## cubic perovskite TlMnCl3 (Pm-3m)
DFT-HSE06 results
sizes of the largest moments within atomic spheres (Mn): 4.43 μB
lab value: TlMnCl3 (phase not stated): ordered moment = 4.7 μB (for Mn, 4.2 K, neutron diffraction)